With r²SCAN, we obtain for SrScAsO (Pmc21) a field gradient Vzz (O) of -0.76 ×10²¹ V/m², a field gradient's asymmetry (O) of 0.62, a quadrupole coupling size (O) of 0.471 MHz and a highest NQR line (O) of 0.133 MHz.

Calculations on Cs2HgZn2Se4 (C2/m) with r2SCAN+rVV10 yield a field gradient Vzz (Cs) of 5.92 ×10²¹ V/m², a field gradient's asymmetry (Cs) of 1, a quadrupole coupling size (Cs) of 0.491 MHz, a highest NQR line (Cs) of 0.094 MHz, a field gradient Vzz (Zn) of 2.45 ×10²¹ V/m² and a field gradient's asymmetry (Zn) of 0.95.

With r²SCAN, we obtain for Ni6GaSi (P4/mmm) a field gradient Vzz (Ga) of 0.67 ×10²¹ V/m², a field gradient's asymmetry (Ga) of 0.00, a quadrupole coupling size (Ga) of 2.78 MHz, a highest NQR line (Ga) of 1.39 MHz, a field gradient Vzz (Si) of -0.31 ×10²¹ V/m² and a field gradient's asymmetry (Si) of 0.00.

With r2SCAN+rVV10, we obtain for K2Sc2ZrTe6 (C2/m) a field gradient Vzz (K) of -1.12 ×10²¹ V/m², a field gradient's asymmetry (K) of 0.03, a quadrupole coupling size (K) of 1.63 MHz, a highest NQR line (K) of 0.815 MHz, a field gradient Vzz (Sc) of -0.76 ×10²¹ V/m² and a field gradient's asymmetry (Sc) of 0.14.